Calculated properties

Task: estimate the r2SCAN result for CuBiBaF$_{7}$ in P2$_{1}$/c, no. 14.
Answer: ΔE$_{f}$ -2.9 eV/atom

Task: estimate the r2SCAN+rVV10 result for Ag$_{2}$RaGeSe$_{4}$ in I222, no. 23.
Answer: electric field gradient V$_{zz}$ at Ag -13.9 ×10²¹ V/m², asymmetry parameter of the electric field gradient at Ag 0.32, electric field gradient V$_{zz}$ at Ra -6.48 ×10²¹ V/m², asymmetry parameter of the electric field gradient at Ra 0.69, electric field gradient V$_{zz}$ at Ge 0.94 ×10²¹ V/m² and asymmetry parameter of the electric field gradient at Ge 0.00

Q: What does r2SCAN+rVV10 give for Bi$_{2}$Ca$_{4}$N in I4/mmm, no. 139?
A: The ⟨V$_{Bader}$⟩(Ca) is 14.6 Å^3, the ⟨V$_{Bader}$⟩(Bi) is 54.3 Å^3 and the ⟨V$_{Bader}$⟩(N) is 19.2 Å^3.

Task: estimate the r2SCAN with HSE06 band edges result for Na vacancy in NaBH4 in P42/nmc (remark: further charges may be stable).
Answer: trap level E$_{t}$ − E$_{v}$ (-/+) 2.70 eV and trap depth E$_{c}$ − E$_{t}$ (-/+) 4.91 eV

Task: estimate the r2SCAN result for VInO$_{4}$ in Cmmm, no. 65.
Answer: net magnetic moment μ 0.0 μB/atom

Task: estimate the MS1 result for beta-zinc tetraborate (remark: doubtful: the cell isn't fully relaxed).
Answer: computed direct band gap 6.384 eV

Task: estimate the r2SCAN result for Ga$_{2}$Zn$_{10}$Y in Fmmm, no. 69.
Answer: perceptual lightness L* 88, CIE a* -1, b* -1 and chroma C* 2

Q: What does r2SCAN+rVV10 give for amorphous Zn-In-O (cation ratio Zn:In = 66:34) (remark: a learned potential made the glass)?
A: The density is 6.09 g/cm3.

Task: estimate the HSE06 result for Fe$_{6}$C$_{3}$N$_{2}$ in R$\bar{3}$m, no. 166 (at a pressure of 4 GPa).
Answer: computed energy gap 0.0 eV

Task: estimate the HSE06 result for NpK$_{2}$Cs$_{3}$F$_{9}$ in P$\bar{3}$m1, no. 164.
Answer: computed energy gap 4.2 eV

Task: estimate the RPBE result for CuB2O4 in I-42d.
Answer: ΔE$_{f}$ -1.7 eV/atom

Q: What does r2SCAN+rVV10 give for GaCd$_{2}$AgSe$_{2}$S$_{2}$ in Cm, no. 8?
A: The ΔE$_{f}$ is -0.6 eV/atom.

Task: estimate the r2SCAN result for the (21-30) surface of hexagonal Tb(OH)3 in P63/m.
Answer: surface energy σ 0.4 J m⁻²

Task: estimate the r2SCAN result for Gd5O4(SeO3)2Br3 in C2/m (at 300 K).
Answer: median v$_{g}$ of heat-carrying phonons along the κ$_{max}$ direction 1.8 km/s and median lifetime of heat-carrying phonons along the direction of highest thermal conductivity 1.1 ps

Task: estimate the HSE06+SOC result for holes in monoclinic BiBa$_{2}$SbO$_{6}$.
Answer: largest ratio of power factor to scattering time at room temperature 21 ×10¹⁰ W/(m K² s), largest ratio of power factor to scattering time at 600 K 48 ×10¹⁰ W/(m K² s) and largest ratio of power factor to scattering time at 900 K 67 ×10¹⁰ W/(m K² s)

Task: estimate the r2SCAN+U result for Mo$_{2}$CrRbO$_{8}$ in P$\bar{3}$m1, no. 164.
Answer: energy above the convex hull 0.0 meV atom⁻¹ and density 3.67 g/cm3